According to AM05, C14 Laves phase NbFe2 (P63/mmc) has a magnetic moment of 0.4 μB per formula unit.
According to r²SCAN, CaCuOCl (Cmcm) has a magnetic moment of 0.00 μB per formula unit.
At the r²SCAN+rVV10 level, Pr16K18Se3S32 (P2) (remark: 4f moments left out) shows a magnetic moment of 0.00 μB per formula unit.
At the r²SCAN level, Fe4KRbS6 (Amm2) shows a magnetic moment of 0.00 μB per formula unit.
According to r²SCAN+U+rVV10, WOBr2 (Immm) has a magnetic moment of 0.00 μB per formula unit.
According to PBEsol, Ce3NaRb2S6 (C2/m) (remark: another spin order may be lower) has a magnetic moment of 3.0 μB per formula unit.
According to HSE06, Al4Mn (I4/m) (remark: other calculations of this phase find no net moment) has a magnetic moment of 3.70 μB per formula unit.
At the r²SCAN level, Ga6RhCa (P4/mmm) shows a magnetic moment of 0.00 μB per formula unit.